Calculated properties

Task: estimate the vdW-DF2 result for tetragonal LaCuOTe (lanthanum copper oxytelluride) (P4/nmm, No. 129).
Answer: conventional cell volume 181.8 Å³, number of atoms in the cell 8 and volume per atom 22.72 Å³

Task: estimate the MACE-MPA-0 (machine-learned potential) result for monoclinic Fe2Pt3Ni2 (C2/m, No. 12).
Answer: conventional cell volume 188.7 Å³ and number of atoms in the cell 14

Q: What does BEEF-vdW give for tetragonal Sr2CaAlN3 (P4/mmm, No. 123)?
A: The conventional cell volume (7 atoms) is 132.8 Å³.

Q: What does DFT (PBE) give for tetragonal CsYSn2O6 (I-42m, No. 121)?
A: The conventional cell volume is 286.7 Å³ and the number of atoms in the cell is 20.

Q: What does DFT (PBE) give for rhombohedral CsK3Cl4 (R-3m, No. 166)?
A: The conventional cell volume (hexagonal axes) is 844.3 Å³, the number of formula units Z is 3 and the volume per atom is 35.18 Å³.

Task: estimate the DFT (PBEsol) result for gamma-germanium nitride (Fd-3m, No. 227).
Answer: conventional cell volume (56 atoms) 557.4 Å³ and volume per atom 9.954 Å³

Task: estimate the DFT (PBEsol) result for tetragonal TiMo2 (I4/mmm, No. 139).
Answer: conventional cell volume (Z = 2) 91.95 Å³

Q: What does MS0 give for tetragonal IrPt2 (I4/mmm, No. 139)?
A: The conventional cell volume (Z = 2) is 86.42 Å³.

Task: estimate the DFT (LDA) result for hexagonal TiMoS2Te2 (P-6m2, No. 187).
Answer: conventional cell volume (6 atoms) 123.9 Å³ and volume per atom 20.66 Å³

Task: estimate the r2SCAN+D3(BJ)-ATM result for monoclinic ordered LiScS0.5Te1.5 (C2, No. 5).
Answer: conventional cell volume (16 atoms) 482.3 Å³ and volume per atom 30.14 Å³

Q: What does SevenNet-0 (machine-learned potential) give for orthorhombic ScSn2BiO6 (Amm2, No. 38)?
A: The conventional cell volume (Z = 2) is 315.5 Å³ and the volume per atom is 15.78 Å³.

Q: What does DFT (PBE) give for monoclinic HfTiV2O8 (Pm, No. 6)?
A: The conventional cell volume is 207.6 Å³, the number of formula units Z is 1 and the volume per atom is 17.30 Å³.

Task: estimate the DFT (r2SCAN) result for CaAlTaO5 (C2/c).
Answer: conventional cell volume (32 atoms) 402.9 Å³ and volume per atom 12.59 Å³

Task: estimate the DFT (r2SCAN) result for orthorhombic NdTcSi (Pnma, No. 62).
Answer: conventional cell volume (12 atoms) 230.8 Å³ and volume per atom 19.23 Å³

Q: What does DFT (r2SCAN) give for tetragonal RhCu2In (I-4m2, No. 119)?
A: The conventional cell volume (8 atoms) is 113.8 Å³.

Task: estimate the DFT (r2SCAN) result for orthorhombic Hf5NiIr4 (Cmcm, No. 63).
Answer: conventional cell volume 702.8 Å³ and number of formula units Z 4

Q: What does r2SCAN+D3 give for tetragonal ZrSiS (zirconium silicon sulfide) (P4/nmm, No. 129)?
A: The conventional cell volume is 101.0 Å³ and the number of formula units Z is 2.

Q: What does r2SCAN+U give for monoclinic Ba7Ca2Mn3Cr2O20 (C2/m, No. 12)?
A: The conventional cell volume (Z = 2) is 1009 Å³.

Q: What does DFT (r2SCAN) give for tetragonal Rb2AgZnF6 (I4/mmm, No. 139)?
A: The conventional cell volume (Z = 2) is 308.8 Å³.

Task: estimate the DFT (r2SCAN) result for trigonal Ru7Pd5As36 (P-3, No. 147).
Answer: conventional cell volume 936.5 Å³, number of atoms in the cell 48 and volume per atom 19.51 Å³

Task: estimate the PET-OMat-S (machine-learned potential) result for trigonal AlInWO6 (P312, No. 149).
Answer: conventional cell volume 98.60 Å³, number of formula units Z 1 and volume per atom 10.96 Å³

Q: What does DFT (PBEsol) give for La2Pt8NiPd (P-6m2)?
A: The conventional cell volume (12 atoms) is 213.7 Å³.

Q: What does r2SCAN+rVV10 give for tetragonal PbIn4Te3 (I4/mcm, No. 140)?
A: The conventional cell volume is 977.0 Å³ and the number of atoms in the cell is 32.

Q: What does DFT (r2SCAN) give for trigonal Tl(PF6)Ar2 (P-3m1, No. 164)?
A: The conventional cell volume (Z = 2) is 416.6 Å³ and the volume per atom is 20.83 Å³.

Task: estimate the PET-MAD-S 1.6 (machine-learned potential) result for La4Sc2O9 (Cm).
Answer: conventional cell volume (30 atoms) 480.2 Å³

Task: estimate the DFT (PBE) result for ZnGa2S4 (I-42m).
Answer: conventional cell volume 302.8 Å³ and number of formula units Z 2

Task: estimate the DFT (PBEsol) result for K4SrSe2I2 (P4/mmm).
Answer: conventional cell volume (9 atoms) 407.6 Å³

Task: estimate the DFT (r2SCAN) result for xenotime-type scandium arsenate.
Answer: conventional cell volume 276.7 Å³ and number of formula units Z 4

Q: What does PBE+D3 give for orthorhombic CsBi3Se5 (Pnma, No. 62)?
A: The conventional cell volume is 1158 Å³ and the number of atoms in the cell is 36.

Q: What does DFT (r2SCAN) give for tetragonal Mg2Ni2Al (I4/mmm, No. 139)?
A: The conventional cell volume (Z = 2) is 145.6 Å³.

Task: estimate the DFT (PBEsol) result for tetragonal Cu2MgO4 (I41/amd, No. 141).
Answer: conventional cell volume 317.2 Å³ and number of formula units Z 4

Task: estimate the DFT (LDA) result for tetragonal WRu2Zn (P4/mmm, No. 123).
Answer: conventional cell volume 54.57 Å³, number of atoms in the cell 4 and volume per atom 13.64 Å³